With r2SCAN, we obtain for monoclinic sodium silicide (C2/c, no. 15) a bulk over shear modulus of 1.83, a longitudinal sound speed of 4.44 km/s, a transverse sound speed of 2.50 km/s, a mean sound speed of 2.78 km/s, a Debye temperature of 288 K and a minimum lattice thermal conductivity of 0.64 W/(m K).
With HSE06 + SOC, we obtain for positive charge carriers (holes) in tetragonal ordered Hf₀.₈₇₅Zr₀.₁₂₅O₂ (I-4m2, no. 119) a highest power factor over relaxation time (300 K) of 47 ×10¹⁰ W/(m K² s), a highest power factor over relaxation time (600 K) of 77 ×10¹⁰ W/(m K² s) and a highest power factor over relaxation time (900 K) of 90 ×10¹⁰ W/(m K² s).
With r2SCAN, we obtain for cubic AlMg₂₂La₆ (Fm-3m, no. 225) a plasma frequency of 2.02 eV, a rms Fermi velocity of 2.24 ×10⁵ m/s and a resistivity times mean free path of 31.2 ×10⁻¹⁶ Ω m².
With HSE06+D3, we obtain for monoclinic C₆H₆Se₄ (P2₁, no. 4) (at 1.5 GPa) a longest distance from H to its first shell of neighbours of 1.097 Å and a change in volume of -12.26 %.
With HSEsol, we obtain for orthorhombic ordered Mg₀.₅Zn₁.₅Pt (Cmmm, no. 65) a density of states within about 0.4 eV of the Fermi level of 0.259 states/eV per atom.
Calculations on monoclinic NaP₃O₈ (C2/m, no. 12) with r2SCAN yield a distance to the next valence band of 0.54 eV.
Calculations on BaAg4Ge (Cmcm) with r2SCAN yield a permittivity at 633 nm (ε1) of -7.2 and a permittivity at 633 nm (ε2) of 16.
With r2SCAN+rVV10 with HSE06 band edges, we obtain for tetragonal ZrO₂(101) on top of hexagonal InN(0001)A a valence offset (film less substrate) of -2.57 eV and a conduction offset (film less substrate) of 2.44 eV.
With HSE06, we obtain for L21 SnCo₂Mn (-1.5% [110] uniaxial strain) (remark: doubtful) a lowest optical phonon at the zone centre (negative if imaginary) of 150.7 cm⁻¹.
With r2SCAN+U, we obtain for orthorhombic triuranium octaoxide (Cmmm, no. 65) an energy above hull of 6 meV/atom and a density of 8.28 g/cm³. When U3O8 (Amm2) is measured, the density is 8.38 g/cm³.
With HSE06, we obtain for Ca2ZnTe2S (Cmc21) (temperature: 300) a lattice thermal conductivity along c at 300 K by the Boltzmann equation in HSE06 of 3.37 W/(m K).
Calculations on electrons trapped by the film itself in glassy O-La (40 at.% La, balance O) (site-averaged) with HSE06 (remark: this method failed its lab check; a learned potential made the glass) yield a transition level above valence band (0/-1) of 4.09 eV, a transition level below conduction band (0/-1) of 0.66 eV, a transition level above valence band (-1/-2) of 4.51 eV, a transition level below conduction band (-1/-2) of 0.25 eV, a transition level above valence band (0/-2) of 4.30 eV and a transition level below conduction band (0/-2) of 0.46 eV.